First-principles data

Formula; Space group; Method; Result
BiPdMg3; P21/m; r²SCAN; "mean Bader basin volume V_Bader of Mg 7.7 Å^3; mean Bader basin volume V_Bader of Pd 38.1 Å^3; mean Bader basin volume V_Bader of Bi 47.9 Å^3"
TiZrN; C2/m; r²SCAN; "mean Bader basin volume V_Bader of Zr 18.0 Å^3; mean Bader basin volume V_Bader of Ti 13.2 Å^3; mean Bader basin volume V_Bader of N 11.9 Å^3"
Zn5Sr; P6/mmm; r²SCAN; "mean Bader basin volume V_Bader of Sr 18.7 Å^3; mean Bader basin volume V_Bader of Zn 18.1 Å^3"
CuRhGe2; Pmc21; r²SCAN; "mean Bader basin volume V_Bader of Rh 16.6 Å^3; mean Bader basin volume V_Bader of Cu 12.6 Å^3; mean Bader basin volume V_Bader of Ge 15.3 Å^3"
Pt2RuY3; Cmmm; r²SCAN; "mean Bader basin volume V_Bader of Y 14.3 Å^3; mean Bader basin volume V_Bader of Ru 25.5 Å^3; mean Bader basin volume V_Bader of Pt 27.4 Å^3"
GaPd6Sb2; P-62m; r²SCAN; "mean Bader basin volume V_Bader of Pd 16.9 Å^3; mean Bader basin volume V_Bader of Ga 11.3 Å^3; mean Bader basin volume V_Bader of Sb 17.8 Å^3"
TaNSe; R-3m; r2SCAN+rVV10; "mean Bader basin volume V_Bader of Ta 10.7 Å^3; mean Bader basin volume V_Bader of N 11.3 Å^3; mean Bader basin volume V_Bader of Se 27.5 Å^3"
V4GeC2As; P-6m2; r²SCAN; "mean Bader basin volume V_Bader of V 8.8 Å^3; mean Bader basin volume V_Bader of Ge 18.8 Å^3; mean Bader basin volume V_Bader of C 11.1 Å^3; mean Bader basin volume V_Bader of As 18.1 Å^3"
Al5Rh3; Cmmm; r²SCAN; "mean Bader basin volume V_Bader of Rh 25.5 Å^3; mean Bader basin volume V_Bader of Al 6.9 Å^3"
AgCu3Sc4; Pmmm; r²SCAN; "mean Bader basin volume V_Bader of Sc 11.7 Å^3; mean Bader basin volume V_Bader of Cu 22.9 Å^3; mean Bader basin volume V_Bader of Ag 26.0 Å^3"
Pb3Se2S; Immm; r2SCAN+rVV10; "mean Bader basin volume V_Bader of Pb 25.2 Å^3; mean Bader basin volume V_Bader of Se 31.8 Å^3; mean Bader basin volume V_Bader of S 28.8 Å^3"
Bi2SnIn5; Pbam; r2SCAN+rVV10; "mean Bader basin volume V_Bader of In 26.1 Å^3; mean Bader basin volume V_Bader of Sn 27.8 Å^3; mean Bader basin volume V_Bader of Bi 31.6 Å^3"
TlCuAmSe3; Cmcm; r2SCAN+rVV10; "mean Bader basin volume V_Bader of Tl 28.9 Å^3; mean Bader basin volume V_Bader of Cu 14.0 Å^3; mean Bader basin volume V_Bader of Am 19.8 Å^3; mean Bader basin volume V_Bader of Se 30.3 Å^3"
Sc4GeBiSe2; P2/m; r²SCAN; "mean Bader basin volume V_Bader of Sc 11.9 Å^3; mean Bader basin volume V_Bader of Ge 32.1 Å^3; mean Bader basin volume V_Bader of Bi 36.8 Å^3; mean Bader basin volume V_Bader of Se 31.2 Å^3"
Rh8Pt2Al; C2/m; r²SCAN; "mean Bader basin volume V_Bader of Rh 14.6 Å^3; mean Bader basin volume V_Bader of Pt 15.7 Å^3; mean Bader basin volume V_Bader of Al 5.2 Å^3"
Au2RhBa6; P21/c; r²SCAN; "mean Bader basin volume V_Bader of Ba 41.8 Å^3; mean Bader basin volume V_Bader of Rh 39.9 Å^3; mean Bader basin volume V_Bader of Au 50.5 Å^3"
1T-Ta2CS2; P-3m1; r2SCAN+rVV10; "mean Bader basin volume V_Bader of Ta 11.3 Å^3; mean Bader basin volume V_Bader of C 11.8 Å^3; mean Bader basin volume V_Bader of S 22.8 Å^3"
C14H11BrO2S; P21; r2SCAN+rVV10; "mean Bader basin volume V_Bader of C 10.3 Å^3; mean Bader basin volume V_Bader of H 6.2 Å^3; mean Bader basin volume V_Bader of O 15.3 Å^3; mean Bader basin volume V_Bader of S 22.5 Å^3; mean Bader basin volume V_Bader of Br 34.2 Å^3"
Ta2NiTe2O10; P-1; r2SCAN+U; "mean Bader basin volume V_Bader of Ni 9.2 Å^3; mean Bader basin volume V_Bader of Ta 9.3 Å^3; mean Bader basin volume V_Bader of Te 16.2 Å^3; mean Bader basin volume V_Bader of O 12.9 Å^3"
TiTaF; Cm; r2SCAN+rVV10; "mean Bader basin volume V_Bader of Ti 11.1 Å^3; mean Bader basin volume V_Bader of Ta 19.9 Å^3; mean Bader basin volume V_Bader of F 12.9 Å^3"
Ga3Pd2NiMg3; P-62m; r²SCAN; "mean Bader basin volume V_Bader of Mg 5.7 Å^3; mean Bader basin volume V_Bader of Ni 16.9 Å^3; mean Bader basin volume V_Bader of Pd 25.7 Å^3; mean Bader basin volume V_Bader of Ga 18.4 Å^3"
Sc2PbK2O6; C2/m; r²SCAN; "mean Bader basin volume V_Bader of K 19.1 Å^3; mean Bader basin volume V_Bader of Pb 14.4 Å^3; mean Bader basin volume V_Bader of Sc 8.6 Å^3; mean Bader basin volume V_Bader of O 16.0 Å^3"
HfBeCs2Te4; Fddd; r2SCAN+rVV10; "mean Bader basin volume V_Bader of Cs 41.7 Å^3; mean Bader basin volume V_Bader of Be 3.4 Å^3; mean Bader basin volume V_Bader of Hf 17.5 Å^3; mean Bader basin volume V_Bader of Te 54.0 Å^3"
CdZn4Se4S; Imm2; r²SCAN; "mean Bader basin volume V_Bader of Cd 20.9 Å^3; mean Bader basin volume V_Bader of Zn 14.6 Å^3; mean Bader basin volume V_Bader of Se 31.3 Å^3; mean Bader basin volume V_Bader of S 27.8 Å^3"
Pt3Pd3Mg2; Pmmm; r²SCAN; "mean Bader basin volume V_Bader of Mg 5.1 Å^3; mean Bader basin volume V_Bader of Pd 17.1 Å^3; mean Bader basin volume V_Bader of Pt 19.9 Å^3"
Mg2Ba5Sb5F; Cmcm; r2SCAN+rVV10; "mean Bader basin volume V_Bader of Ba 29.1 Å^3; mean Bader basin volume V_Bader of Mg 8.8 Å^3; mean Bader basin volume V_Bader of Sb 52.8 Å^3; mean Bader basin volume V_Bader of F 17.1 Å^3"
Ga2CuCa3; Pnma; r²SCAN; "mean Bader basin volume V_Bader of Ca 16.3 Å^3; mean Bader basin volume V_Bader of Cu 24.5 Å^3; mean Bader basin volume V_Bader of Ga 39.2 Å^3"
Cu3CaGe; Cmcm; r²SCAN; "mean Bader basin volume V_Bader of Ca 13.5 Å^3; mean Bader basin volume V_Bader of Cu 16.2 Å^3; mean Bader basin volume V_Bader of Ge 21.6 Å^3"
Al9Co2Sr; P6/mmm; r²SCAN; "mean Bader basin volume V_Bader of Sr 20.6 Å^3; mean Bader basin volume V_Bader of Co 34.6 Å^3; mean Bader basin volume V_Bader of Al 13.1 Å^3"
Ta2Eu4Na2K2O13; C2/c; r²SCAN; "mean Bader basin volume V_Bader of K 19.2 Å^3; mean Bader basin volume V_Bader of Na 8.0 Å^3; mean Bader basin volume V_Bader of Eu 15.5 Å^3; mean Bader basin volume V_Bader of Ta 10.4 Å^3; mean Bader basin volume V_Bader of O 15.8 Å^3"
CrZnBi2O6; P1; r2SCAN+U; "mean Bader basin volume V_Bader of Bi 18.4 Å^3; mean Bader basin volume V_Bader of Zn 9.3 Å^3; mean Bader basin volume V_Bader of Cr 7.0 Å^3; mean Bader basin volume V_Bader of O 12.4 Å^3"
TlNbOCl4; Pbca; r2SCAN+rVV10; "mean Bader basin volume V_Bader of Tl 30.8 Å^3; mean Bader basin volume V_Bader of Nb 10.4 Å^3; mean Bader basin volume V_Bader of O 14.8 Å^3; mean Bader basin volume V_Bader of Cl 30.5 Å^3"